A random alloy of Al0.246Ga0.754P [F-43m] was studied in HSE06, where its conduction band edge near k = (0.85, 0, 0) relative to the VBM equals 2.31 eV.

A random alloy of Te0.973O0.027 [P3121] was studied in HSE06, where its energy of the lowest conduction band at A above the valence band top equals 0.96 eV and its conduction band edge near k = (0.04, 0.22, 0.25) relative to the VBM equals 1.09 eV.

A random alloy of Cu2ZnSiSe1.5S2.5 [Pmn21] was studied in HSE06, where its conduction band edge near k = (0, 0, 0.4) relative to the VBM equals 2.59 eV.